Calculated properties

LiTiRhSi (F-43m) | AM05 | Voigt–Reuss–Hill shear modulus: 94.83 GPa | Hill-averaged Young's modulus: 239.3 GPa | elastic stiffness constant C11: 240.3 GPa | elastic stiffness constant C12: 130.9 GPa | elastic stiffness constant C44: 137.1 GPa